According to DFT (PBE), TiSi$_3$C$_4$ (space group No. 156) has a unit-cell volume (Z = 1) of 89.02 Å³ and a volume per atom of 11.13 Å³.

At the r2SCAN meta-GGA level, Sr$_4$Sn$_5$Ge$_2$ (space group No. 10) shows a volume of the conventional unit cell of 335.2 Å³ and a number of atoms in the cell of 11.

According to r2SCAN+U, Bi$_{16}$ZnNi$_7$O$_{48}$ (space group No. 12) has a unit cell volume (Z = 2) of 1819 Å³ and a volume per atom of 12.63 Å³.

At the HSE06 hybrid DFT level, HfSn$_2$GeO$_8$ (space group No. 65) shows a volume of the unit cell of 274.8 Å³ and a number of formula units Z of 2.

According to r2SCAN+rVV10, MgCdSe$_2$ (space group No. 33) has a volume of the conventional unit cell of 434.4 Å³ and a number of formula units Z of 4.

According to HISS, Sc$_4$As$_3$S (space group No. 65) has a unit cell volume (Z = 2) of 314.4 Å³.

According to r2SCAN meta-GGA, Na$_3$Ru$_4$O$_{12}$ (space group No. 148) has a volume of the unit cell (hexagonal axes) of 709.6 Å³ and a number of formula units Z of 3.

According to DFT (PBE), Ta2HfNbCo6Ge2 (space group P3m1) has a unit-cell volume (Z = 1) of 161.4 Å³.